Within TM, Ti$_{3}$Pt$_{2}$Si (P4/mmm, no. 123) is found to have a cell volume V (Z = 1) of 88.53 Å³.

LaFeSi (P4/nmm) was studied in DFT (PBEsol), where its cell volume equals 114.9 Å³ and its number of atoms in the cell equals 6.

Within DFT (PBEsol), Co$_{2}$Ni (I4/mmm, no. 139) is found to have a unit-cell volume of 62.70 Å³ and a number of formula units Z of 2.

BaAuGa (P6$_{3}$/mmc, no. 194) was studied in DFT-LDA, where its unit cell volume (6 atoms) equals 157.0 Å³.

LaBiAl2O6 (P4/mmm) was studied in MACE-MPA-0 (machine-learned potential), where its conventional cell volume (Z = 1) equals 111.0 Å³ and its volume per atom equals 11.10 Å³.

MgHfO$_{2}$F$_{2}$ (Cmmm, no. 65) was studied in r2SCAN meta-GGA, where its unit cell volume (Z = 2) equals 143.5 Å³.

Within GFN1-xTB (tight binding), InB$_{5}$P$_{6}$ (Amm2, no. 38) is found to have a cell volume (24 atoms) of 421.0 Å³.

Within PET-OMAD-S (machine-learned potential), VWPd$_{4}$ (P4/mmm, no. 123) is found to have a volume of the conventional unit cell (6 atoms) of 86.34 Å³.

alpha-Sr$_{2}$VO$_{4}$ (I4/mmm, no. 139) was studied in MACE-MPA-0 (machine-learned potential), where its unit cell volume equals 192.4 Å³, its number of atoms in the cell equals 14 and its volume per atom equals 13.74 Å³.

Within MACE-MPA-0 (machine-learned potential), Zn$_{4}$Si$_{3}$GeO$_{12}$ (Cm, no. 8) is found to have a cell volume V of 578.0 Å³ and a number of atoms in the cell of 40.

Within r2SCAN meta-GGA, CoNi2 (Pm) is found to have a unit cell volume of 63.54 Å³ and a number of formula units Z of 2.

Mg$_{4}$TiAg (P4/mmm, no. 123) was studied in DFT (PBEsol), where its cell volume equals 116.5 Å³ and its number of atoms in the cell equals 6.

Within r2SCAN meta-GGA, Ca$_{2}$Pt$_{2}$Bi (C2/c, no. 15) is found to have a volume of the unit cell of 463.2 Å³, a number of formula units Z of 4 and a volume per atom of 23.16 Å³.

AgInMo$_{2}$O$_{8}$ (C2, no. 5) was studied in r2SCAN meta-GGA, where its volume of the unit cell equals 941.8 Å³, its number of formula units Z equals 6 and its volume per atom equals 13.08 Å³.

Within DFT (PBEsol), Ca2Cu6P5 (I4/mmm) is found to have a cell volume (26 atoms) of 380.7 Å³.

Within DFT (PBEsol), PbFCl-type SrFBr is found to have a conventional cell volume of 127.6 Å³ and a number of atoms in the cell of 6.

Within r2SCAN meta-GGA, La$_{4}$CmN$_{5}$ (I4, no. 79) is found to have a unit cell volume (20 atoms) of 365.2 Å³.

Within MACE-MPA-0 (machine-learned potential), MnFeCoAl (F$\bar{4}$3m, no. 216) is found to have a volume of the conventional unit cell (16 atoms) of 186.7 Å³.

Within DFT (PBEsol), TaRuCu$_{2}$Pt$_{2}$ (Imm2, no. 44) is found to have a unit cell volume (12 atoms) of 170.0 Å³.

Ba3Hg8Sn3 (C2/m) was studied in r2SCAN meta-GGA, where its cell volume V (Z = 2) equals 814.5 Å³.

Within r2SCAN meta-GGA, Sc$_{4}$Co$_{2}$Sn$_{5}$ (C2/m, no. 12) is found to have a unit-cell volume (22 atoms) of 458.6 Å³ and a volume per atom of 20.85 Å³.

Within PET-OMat-S (machine-learned potential), AgNbO$_{3}$ (R$\bar{3}$, no. 148) is found to have a unit cell volume (hexagonal axes, Z = 6) of 423.5 Å³.

Within PET-MAD-S 1.6 (machine-learned potential), Zn$_{2}$SnPbW$_{2}$O$_{12}$ (P$\bar{3}$, no. 147) is found to have a cell volume V of 206.5 Å³, a number of formula units Z of 1 and a volume per atom of 11.47 Å³.

Within HISS, Zr6MnSn2 (P-62m) is found to have a unit cell volume of 192.5 Å³, a number of atoms in the cell of 9 and a volume per atom of 21.39 Å³.

AlInN$_{2}$ (P4/nmm, no. 129) was studied in DFT (PBE), where its cell volume V equals 87.88 Å³ and its number of atoms in the cell equals 8.

TiNbTaAl5 (P4/mmm) was studied in revTPSS, where its volume of the unit cell (8 atoms) equals 128.3 Å³.

Within r2SCAN meta-GGA, ScHf$_{3}$Mo$_{8}$ (R3m, no. 160) is found to have a unit-cell volume (hexagonal axes) of 645.5 Å³, a number of formula units Z of 3 and a volume per atom of 17.93 Å³.

Within HSE06 hybrid DFT, CdGa$_{4}$Sb$_{4}$Se (Cm, no. 8) is found to have a unit-cell volume (Z = 2) of 578.8 Å³.

BiCuO$_{2}$ (P6$_{3}$/mmc, no. 194) was studied in HSE06 hybrid DFT, where its unit cell volume equals 137.7 Å³, its number of formula units Z equals 2 and its volume per atom equals 17.22 Å³.

Within vdW-DF2, Zn$_{2}$SnPbAs$_{2}$Sb$_{2}$ (C2, no. 5) is found to have a cell volume (16 atoms) of 532.7 Å³.

RbAlO$_{2}$ (I$\bar{4}$2d, no. 122) was studied in r2SCAN meta-GGA, where its cell volume V equals 247.4 Å³ and its number of formula units Z equals 4.

ZrTaHf$_{2}$ (Fm$\bar{3}$m, no. 225) was studied in SCAN+rVV10, where its unit cell volume (Z = 4) equals 323.8 Å³.